Formula & Symmetry & Functional & Shortest Ge–Ge distance [Å] & Shortest La–Ge bond length [Å] \\
\hline
LaGe3 & Cmcm & r2SCAN & 2.47 & 3.12 \\